[r2SCAN meta-GGA] monoclinic Hf2Ni2Cu3 in C2/m, monoclinic: reflectivity at 450 nm = 52 %, reflectivity at 550 nm = 54 %, reflectivity at 633 nm = 55 %, reflectivity at 650 nm = 55 %
[r2SCAN meta-GGA] tetragonal LaNiAsO in P4/nmm, tetragonal: reflectivity at 450 nm = 31 %, reflectivity at 550 nm = 31 %, reflectivity at 633 nm = 30 %, reflectivity at 650 nm = 31 %